| crystal | space group | case | method | remark | result | experimental value |
|---|---|---|---|---|---|---|
| HgMgGe2As4 | I-4 | under uniaxial strain of -2.4% in the [001] direction | DFT (r2SCAN) | - | lowest optical phonon at the zone centre (negative if imaginary) 41.05 cm⁻¹ | - |
| alpha-copper(II) phosphinate | - | - | hybrid DFT (HSE06) | - | sizes of the largest moments within atomic spheres (Cu) 0.79 μB | - |
| BeCs2Br4 | Pnma | - | r2SCAN+rVV10 | - | mean electron effective mass 0.36 m_e | - |
| amorphous As33Ga12Se55 | - | - | r2SCAN+rVV10 | a learned potential made the glass; this method failed its lab check; its conductivities tend to be low | Allen-Feldman thermal conductivity (100 K) 0.145 W/(m K); Allen-Feldman thermal conductivity (150 K) 0.155 W/(m K); Allen-Feldman thermal conductivity (200 K) 0.160 W/(m K); Allen-Feldman thermal conductivity (250 K) 0.162 W/(m K); Allen-Feldman thermal conductivity (400 K) 0.165 W/(m K); Allen-Feldman thermal conductivity (500 K) 0.165 W/(m K) | - |
| Cr4InMgSe8 | F-43m | temperature: 300 K | DFT (r2SCAN) | metallic, and in good metals electrons carry most of the heat; the lattice part leaves out scattering by electrons, so may be too high | lattice thermal conductivity 6.2 W/(m K); isotopically pure lattice thermal conductivity 6.3 W/(m K); lattice thermal conductivity in 100 nm grains 3.3 W/(m K); lattice thermal diffusivity 3.6 mm²/s; isochoric heat capacity 1.72 MJ/(m³ K); heat capacity weighted anharmonic linewidth percent of frequency 1.0 | - |
| ScIrCoGa | F-43m | - | SevenNet-0 (machine-learned potential) | - | volume 14.6 Å³/atom | - |
| Ca2Mg6Sn3 | P-62m | - | DFT (r2SCAN) | - | mean interband ε2 from 800 to 2500 nm 20 | - |
| fluorite-type CoSi2 | Fm-3m | - | HSE06+D3 | - | Debye temperature 563 K | Debye temperature 520 K (calorimetric, low-temperature specific heat) |
| AmKSe2 | R-3m | - | r2SCAN+rVV10 | - | permittivity at 633 nm (ε1) 6.7; permittivity at 633 nm (ε2) 2.1 | - |
| CsBe4As3 | P4/mmm | -1.5% uniaxial strain along [001] | hybrid DFT (HSE06) | - | volume 18.5 Å³/atom | - |
| NiTiHf | Cmcm | - | DFT (r2SCAN) | - | electrons per atom (filled shells, Hf 5d) 3.3; band centre from the Fermi level (filled shells, Hf 5d) -1.99 eV; electrons per atom (filled shells, Ti 3d) 2.9; band centre from the Fermi level (filled shells, Ti 3d) -1.43 eV; electrons per atom (filled shells, Ni 3d) 8.8; band centre from the Fermi level (filled shells, Ni 3d) -2.36 eV | - |
| Nb2P4O15 | P21 | - | hybrid DFT (HSE06) | - | computed least direct gap 5.34 eV | - |
| LaY2Sb3 | Immm | - | r2SCAN+rVV10 | - | states at Fermi level with spin-orbit coupling 0.11 per eV per atom | - |
| SnBaS2 | P21/c | using the r2SCAN-rVV10 relaxed structure | LC-ωPBE | - | computed least direct gap 6.87 eV | band gap 2.4 eV (monoclinic) |
| calcium hydroxide (0001)/titanium nitride (100) | - | - | r2SCAN+rVV10 | an idealized interface; this method failed its lab check | inverse interface capacitance with relaxed ions -3.7 m²/F; added equivalent oxide thickness with relaxed ions -1.3 Å | - |
| TaTiCrO6 | P-31c | - | r2SCAN+U | - | mean Bader basin volume (Cr) 8.1 Å³; mean Bader basin volume (Ti) 6.7 Å³; mean Bader basin volume (Ta) 8.9 Å³; mean Bader basin volume (O) 11.9 Å³ | - |
| AuBSe2 | Pna21 | (110) surface | DFT (r2SCAN) | perhaps lowered by a distortion | surface energy 0.13 J/m2 | - |
| HgCdSTe | Pmm2 | under biaxial strain of +1.6% in the (001) plane | r2SCAN+rVV10 | doubtful: the gap is so narrow that the bands may be crossed or inverted | computed band gap 0.14 eV | - |
| CdBeSeTe | Pmm2 | under uniaxial strain of +1% in the [001] direction | DFT-PBEsol | - | volume 24.9 Å³/atom | - |
| cotunnite HfO2 | Pnma | interstitial H, in the growth that favours it most | r2SCAN with HSE06 band edges | - | formation energy with Fermi level at valence band top (charge +1) -1.04 eV; formation energy with Fermi level at valence band top (charge 0) 3.50 eV; formation energy with Fermi level at valence band top (charge -1) 6.67 eV | - |
| Sc2Y5 | C2/c | - | DFT (r2SCAN) | - | states at the Fermi level per eV per atom of its element (Y 4d) 0.77; states at the Fermi level per eV per atom of its element (Sc 3d) 0.81 | - |
| PtNi3Ge2 | P4mm | - | DFT (r2SCAN) | metallic, and in good metals electrons carry most of the heat | bulk over shear modulus 5.85; longitudinal sound speed 4.62 km/s; transverse sound speed 1.72 km/s; mean sound speed 1.96 km/s; Debye temperature 248 K; minimum lattice thermal conductivity 0.81 W/(m K) | - |
| WNb2Sc3C6 | C2/m | - | DFT (r2SCAN) | - | states at the Fermi level 0.20 per eV per atom | - |
| Al4BaTe7 | Pmn21 | - | r2SCAN+rVV10 | - | electrons per atom (filled shells, Ba 5p) 6.0; band centre from the valence band top (filled shells, Ba 5p) -13.56 eV; electrons per atom (filled shells, Al 3p) 1.8; electrons per atom (filled shells, Te 5s) 1.7; band centre from the valence band top (filled shells, Te 5s) -10.60 eV; electrons per atom (filled shells, Te 5p) 4.5 | - |
| Al6Fe6Ca | Immm | - | DFT (r2SCAN) | - | resistivity times mean free path along worst axis 29.7 ×10⁻¹⁶ Ω m²; spin polarisation of current 50 % | - |
| RbPbSbCl6 | P312 | - | DFT (r2SCAN) | - | formation energy -1.41 eV/atom | - |
| strontium zincate | Pna21 | - | DFT (r2SCAN) | - | largest Pockels coefficient 2.08 pm/V; largest n3r 13.7 pm/V; largest n3r over the permittivity along the field 1.33 pm/V | - |
| Rh3Ru | P63/mmc | (0001) surface, slab thickness = 8.6 Å | SG4 | - | work function 5.17 eV | - |
| trivanadium heptaoxide | Pmmn | - | r2SCAN+U+rVV10 | - | energy above hull 43 meV/atom; density 3.65 g/cm³ | V3O7 (C2/c): density 3.58 g/cm³ |
| CrNi2S4 | Imma | - | DFT (r2SCAN) | - | bulk modulus 86 GPa | - |
| La3YSe8 | Cm | - | DFT-PBEsol | - | mean electron effective mass 0.33 m_e | - |
| Cs2AgCo3F12 | C2/m | - | r2SCAN+U | - | energy above hull 0.0 meV/atom; density 4.50 g/cm³ | - |